Computed values

A Cu<sub>Sr</sub> center in cubic O<sub>3</sub>SrTi [Pm-3m] was studied in r2SCAN with HSE06 band edges (remark: The perfect crystal gains by a distortion that a defect or a carrier set off in another calculation, so it is probably unstable at 0 K, and these numbers are for the undistorted form), where its (+/0) donor level above the valence band equals 1.35 eV, its (+/0) donor level below the conduction band equals 1.99 eV, its (0/-) acceptor level above the valence band equals 2.29 eV and its (0/-) acceptor level below the conduction band equals 1.04 eV.
A N<sub>Al</sub> center in zinc-blende AlN was studied in DD-RSH-CAM, where its (-/2-) double acceptor level above the valence band equals 5.30 eV and its (-/2-) double acceptor level below the conduction band equals 0.27 eV.
Within r2SCAN, Sb on In's site in amorphous In2O3 (mean over sites) (remark: the same calculation in HSE06 failed its lab check; a learned potential made the glass) is found to have a (2+/0) transition level above the valence band of 1.83 eV.
Within r2SCAN with HSE06 band edges, an O<sub>S</sub> center in tetragonal S<sub>2</sub>Si is found to have a (+/0) donor level above the valence band of 0.20 eV and a (+/0) donor level below the conduction band of 4.00 eV.
Within r2SCAN+rVV10 with HSE06 band edges, interstitial H in KDyS2 [R-3m] (remark: 4f levels left out) is found to have a (+/-) transition level above the valence band of 2.07 eV and a (+/-) transition level below the conduction band of 1.15 eV.
Within r2SCAN with HSE06 band edges, a Fe<sub>Y</sub> center in BiO<sub>3</sub>Y [R3c] (remark: further charges may be stable) is found to have a (2+/0) transition level above the valence band of 1.05 eV, a (2+/0) transition level below the conduction band of 3.25 eV, a (0/-) acceptor level above the valence band of 2.96 eV, a (0/-) acceptor level below the conduction band of 1.34 eV, a (-/2-) double acceptor level above the valence band of 3.52 eV and a (-/2-) double acceptor level below the conduction band of 0.78 eV.
Ga on Ag's site in alpha-AgGaO2 [R-3m] was studied in r2SCAN with HSE06 band edges (remark: further charges may be stable), where its (2+/+) double donor level above the valence band equals 0.88 eV, its (2+/+) double donor level below the conduction band equals 1.14 eV, its (+/0) donor level above the valence band equals 1.12 eV and its (+/0) donor level below the conduction band equals 0.90 eV.
Within PBE0, a F<sub>O</sub> center in baddeleyite (O<sub>2</sub>Zr) is found to have a (+/0) donor level above the valence band of 5.48 eV.
Within HSE06, an Al<sub>Mg</sub> center in Cd<sub>4</sub>MgS<sub>5</sub> [I-4] is found to have a (+/0) donor level above the valence band of 2.54 eV and a (+/0) donor level below the conduction band of 0.04 eV.
A V<sub>B</sub> center in B<sub>2</sub>BaF<sub>8</sub> [C2/m] was studied in HSE06, where its (+/0) donor level above the valence band equals 2.68 eV, its (+/0) donor level below the conduction band equals 7.94 eV, its (0/-) acceptor level above the valence band equals 3.59 eV, its (0/-) acceptor level below the conduction band equals 7.03 eV, its (-/2-) double acceptor level above the valence band equals 3.99 eV and its (-/2-) double acceptor level below the conduction band equals 6.63 eV.
Within r2SCAN with HSE06 band edges, a Se<sub>B</sub> center in BCuSe<sub>2</sub> [Pna2<sub>1</sub>] is found to have a (2-/3-) triple acceptor level above the valence band of 1.94 eV and a (2-/3-) triple acceptor level below the conduction band of 0.67 eV.
Within r2SCAN+rVV10 with HSE06 band edges, a N<sub>Se</sub> center in Bi<sub>2</sub>SSe<sub>2</sub> [Pnma] (4c position, (x, y, z) = (0.22, 0.25, 0.3)) is found to have a (+/-) transition level above the valence band of 0.23 eV and a (+/-) transition level below the conduction band of 1.31 eV.
Si on Ga's site in Ag2InGaTe4 [I-4] was studied in HSE06, where its (+/0) donor level above the valence band equals 1.13 eV and its (+/0) donor level below the conduction band equals 0.00 eV.
A Nb<sub>Zr</sub> center in Mg<sub>6</sub>O<sub>8</sub>Zr [Fm-3m] was studied in DD-RSH-CAM (remark: The perfect crystal gains by a distortion that a defect or a carrier set off in another calculation, so it is probably unstable at 0 K, and these numbers are for the undistorted form), where its (+/0) donor level above the valence band equals 5.23 eV, its (+/0) donor level below the conduction band equals 2.90 eV, its (0/-) acceptor level above the valence band equals 6.60 eV, its (0/-) acceptor level below the conduction band equals 1.53 eV, its (-/2-) double acceptor level above the valence band equals 7.53 eV and its (-/2-) double acceptor level below the conduction band equals 0.60 eV.
A Si<sub>Ga</sub> center in Ga<sub>3</sub>InN<sub>4</sub> [P-43m] was studied in DD-RSH-CAM (remark: further charges may be stable), where its (+/0) donor level above the valence band equals 2.38 eV and its (+/0) donor level below the conduction band equals 0.02 eV.
A C<sub>O</sub> center in N<sub>2</sub>O<sub>3</sub>Zr<sub>3</sub> [Cmcm] (4c position, (x, y, z) = (0, 0.75, 0.25)) was studied in r2SCAN with HSE06 band edges (remark: further charges may be stable), where its (4+/2+) transition level above the valence band equals 1.80 eV, its (4+/2+) transition level below the conduction band equals 2.28 eV, its (2+/2-) transition level above the valence band equals 1.88 eV and its (2+/2-) transition level below the conduction band equals 2.19 eV.
A Sb<sub>Sn</sub> center in Ag<sub>2</sub>S<sub>2</sub>SeSn [Cmc2<sub>1</sub>] was studied in HSE06 (remark: further charges may be stable), where its (+/-) transition level above the valence band equals 0.58 eV and its (+/-) transition level below the conduction band equals 0.46 eV.
A Mo<sub>Nd</sub> center in BrMoNdO<sub>4</sub> [P-1] (crystallographic site 2i, (x, y, z) = (0.1, 0.36, 0.23)) was studied in r2SCAN with HSE06 band edges (remark: further charges may be stable; 4f levels left out), where its (3+/2+) triple donor level above the valence band equals 0.07 eV, its (3+/2+) triple donor level below the conduction band equals 3.00 eV, its (2+/+) double donor level above the valence band equals 0.89 eV, its (2+/+) double donor level below the conduction band equals 2.17 eV, its (+/0) donor level above the valence band equals 1.17 eV and its (+/0) donor level below the conduction band equals 1.90 eV.
Within HSE06, a H<sub>i</sub> center in CaO<sub>8</sub>V<sub>2</sub>Zr [I-4m2] (remark: further charges may be stable) is found to have a (+/0) donor level above the valence band of 3.12 eV and a (+/0) donor level below the conduction band of 0.86 eV.
A S<sub>P</sub> center in wurtzite InP was studied in HSE06, where its (+/0) donor level above the valence band equals 1.48 eV and its (+/0) donor level below the conduction band equals 0.00 eV. When InP (F-43m) is measured, the defect level below the conduction band is 7 meV (for S, donor).
Within r2SCAN with HSE06 band edges, a H<sub>i</sub> center in Lu<sub>2</sub>O<sub>5</sub>Zr [Cmcm] (remark: further charges may be stable) is found to have a (+/-) transition level above the valence band of 3.89 eV and a (+/-) transition level below the conduction band of 1.91 eV.
Within DD-RSH-CAM, Li on Sr's site in SrSc2O4 [Pnma] (remark: further charges may be stable) is found to have a (+/-) transition level above the valence band of 1.55 eV and a (+/-) transition level below the conduction band of 4.98 eV.
A V<sub>O</sub> center in BiLaOS<sub>2</sub> [P4/nmm] was studied in r2SCAN+rVV10 with HSE06 band edges (remark: further charges may be stable; The perfect crystal gains by a distortion that a defect or a carrier set off in another calculation, so it is probably unstable at 0 K, and these numbers are for the undistorted form), where its (2+/+) double donor level above the valence band equals 1.24 eV, its (2+/+) double donor level below the conduction band equals 0.00 eV, its (+/0) donor level above the valence band equals 1.24 eV and its (+/0) donor level below the conduction band equals 0.00 eV.
A Ga<sub>Cu</sub> center in AgCuGa<sub>2</sub>O<sub>4</sub> [P-6m2] was studied in HSE06 (remark: further charges may be stable), where its (2+/+) double donor level above the valence band equals 0.44 eV, its (2+/+) double donor level below the conduction band equals 1.20 eV, its (+/0) donor level above the valence band equals 1.20 eV and its (+/0) donor level below the conduction band equals 0.44 eV.
Within r2SCAN with HSE06 band edges, a Li<sub>Sb</sub> center in Li<sub>3</sub>O<sub>4</sub>Sb [P2/c] is found to have a (+/0) donor level above the valence band of 1.21 eV, a (+/0) donor level below the conduction band of 3.94 eV, a (0/-) acceptor level above the valence band of 1.68 eV, a (0/-) acceptor level below the conduction band of 3.46 eV, a (-/2-) double acceptor level above the valence band of 2.55 eV and a (-/2-) double acceptor level below the conduction band of 2.60 eV.
Within r2SCAN with HSE06 band edges, a Mg<sub>Ba</sub> center in 1:2 ordered perovskite Ba<sub>3</sub>MgO<sub>9</sub>Ta<sub>2</sub> (site 1a: 0 0 0) is found to have a (+/0) donor level above the valence band of 0.75 eV and a (+/0) donor level below the conduction band of 4.11 eV.
A H<sub>i</sub> center in ferroelectric LiNbO<sub>3</sub> was studied in HSE06, where its (+/0) donor level above the valence band equals 4.34 eV, its (+/0) donor level below the conduction band equals 0.78 eV, its (0/-) acceptor level above the valence band equals 4.79 eV and its (0/-) acceptor level below the conduction band equals 0.33 eV.
A Vac<sub>O</sub> center in O<sub>4</sub>ScV [Cmcm] (crystallographic site 8f, atomic coordinates (0, 0.24, 0.04)) was studied in DD-RSH-CAM (remark: further charges may be stable), where its (2+/+) double donor level above the valence band equals 2.25 eV and its (2+/+) double donor level below the conduction band equals 4.00 eV.
Within r2SCAN with HSE06 band edges, an As<sub>i</sub> center in AsB<sub>2</sub>P [P-4m2] is found to have a (+/0) donor level above the valence band of 0.25 eV, a (+/0) donor level below the conduction band of 1.55 eV, a (0/-) acceptor level above the valence band of 1.04 eV and a (0/-) acceptor level below the conduction band of 0.76 eV.
Within r2SCAN+rVV10 with HSE06 band edges, a Zn<sub>i</sub> center in BeTe<sub>4</sub>Zn<sub>3</sub> [P-43m] (remark: further charges may be stable) is found to have a (2+/+) double donor level above the valence band of 1.06 eV, a (2+/+) double donor level below the conduction band of 1.71 eV, a (+/0) donor level above the valence band of 1.34 eV, a (+/0) donor level below the conduction band of 1.44 eV, a (0/2-) transition level above the valence band of 2.52 eV and a (0/2-) transition level below the conduction band of 0.26 eV.
Within r2SCAN with HSE06 band edges, an Er<sub>Sr</sub> center in NO<sub>3</sub>PSr<sub>2</sub> [Pnma] (4c position, (x, y, z) = (0.01, 0.25, 0.2)) (remark: further charges may be stable; 4f levels left out) is found to have a (+/0) donor level above the valence band of 4.41 eV and a (+/0) donor level below the conduction band of 0.84 eV.
Within r2SCAN with HSE06 band edges, Rb vacancy in RbIn5S8 [C2/m] (remark: further charges may be stable) is found to have a (0/-) acceptor level above the valence band of 0.49 eV and a (0/-) acceptor level below the conduction band of 1.85 eV.